DFT results

| Compound | Symmetry | Functional | Remark | Result |
|---|---|---|---|---|
| Mg4ZnSn3 | P4/mmm | DFT-PBEsol | - | volume of the conventional unit cell (Z = 1) 174.4 Å³ |
| TiV | Imma | LAK | - | volume of the conventional unit cell 127.8 Å³; number of atoms in the cell 8; volume per atom 15.97 Å³ |
| Zr2HfSiC4 | P3m1 | DFT-r2SCAN | - | volume of the conventional unit cell 118.6 Å³; number of atoms in the cell 8 |
| AgCuBa3 | C2/m | r²SCAN+rVV10 | - | volume of the conventional unit cell (20 atoms) 818.8 Å³; volume per atom 40.94 Å³ |
| InCu3Ba2Ge4 | P-4m2 | DFT-r2SCAN | - | volume of the conventional unit cell 212.3 Å³; number of atoms in the cell 10 |
| Mo4VNb | Cmmm | BEEF-vdW | - | volume of the conventional unit cell 189.8 Å³; number of formula units Z 2 |
| Zn2Rh2Mg | P4/mbm | PET-OMat-S (machine-learned potential) | - | volume of the conventional unit cell 150.6 Å³; number of formula units Z 2; volume per atom 15.06 Å³ |
| GaCd3In2Zn2Sr2 | C2 | DFT-PBEsol | - | volume of the conventional unit cell (20 atoms) 474.7 Å³ |
| GaZnZr | P4/nmm | DFT-r2SCAN | - | volume of the conventional unit cell 103.7 Å³; number of atoms in the cell 6 |
| Ni4DyB | P6/mmm | DFT-PBE | - | volume of the conventional unit cell 149.4 Å³; number of formula units Z 2 |
| Rh3Ge2 | P-3m1 | PET-MAD-S 1.6 (machine-learned potential) | - | volume of the conventional unit cell 74.65 Å³; number of atoms in the cell 5 |
| MoMn | R-3m | MACE-MPA-0 (machine-learned potential) | not the ground state | volume of the conventional unit cell (hexagonal axes) 84.87 Å³; number of atoms in the cell 6 |
| cubic SrTiO3 | Pm-3m | PET-OMat-S (machine-learned potential) | - | volume of the conventional unit cell (5 atoms) 61.29 Å³; volume per atom 12.26 Å³ |
| SnAgSb | F-43m | AM05 | - | volume of the conventional unit cell 305.3 Å³; number of formula units Z 4 |
| Cu2Y | Imma | SCAN | - | volume of the conventional unit cell 209.2 Å³; number of atoms in the cell 12; volume per atom 17.43 Å³ |
| HfSSe | P3m1 | DFT (LDA) | - | volume of the conventional unit cell (3 atoms) 66.10 Å³ |
| PbIn2O5 | Pnma | DFT-HSE06 | - | volume of the conventional unit cell (32 atoms) 430.1 Å³; volume per atom 13.44 Å³ |
| Sc7CrB16 | P6/mmm | DFT-PBEsol | - | volume of the conventional unit cell 226.3 Å³; number of formula units Z 1; volume per atom 9.430 Å³ |
| In3YMg2 | Cmmm | DFT-r2SCAN | - | volume of the conventional unit cell 282.7 Å³; number of atoms in the cell 12 |
| MgLi3Si2 | R3m | DFT-r2SCAN | - | volume of the conventional unit cell (hexagonal axes, 18 atoms) 309.4 Å³ |
| MnP-type CrP | - | SevenNet-0 (machine-learned potential) | - | volume of the conventional unit cell 97.49 Å³; number of atoms in the cell 8 |
| spinel CdIn2O4 | Fd-3m | DFT (LDA) | - | volume of the conventional unit cell (56 atoms) 765.3 Å³ |
| TlSe-type InTlSe2 | - | r²SCAN+rVV10 | - | volume of the conventional unit cell 445.6 Å³; number of formula units Z 4 |
| Ni2KSi2 | I4/mmm | DFT-PBE | - | volume of the conventional unit cell (10 atoms) 194.3 Å³; volume per atom 19.43 Å³ |